Formula	Space group	Method	Cell volume (9 atoms) [Å³]	Volume per atom [Å³]
MnNaAs	P6̄2m	DFT-r2SCAN	175.0	19.45